Simulation summary

Task: estimate the r2SCAN meta-GGA result for Ca3Zr2SnN6 (space group C2/m).
Answer: E_form -1.33 eV per atom

Q: What does r2SCAN meta-GGA give for Y3GeC (space group Pnma)?
A: The E_form is -0.70 eV per atom.

Q: What does r2SCAN meta-GGA give for Ni5GaS (space group P4/mmm)?
A: The E_form is -0.30 eV per atom.

Task: estimate the r²SCAN+rVV10 result for HfRu2Ir2Ga2Al (space group R3m).
Answer: E_form -0.76 eV per atom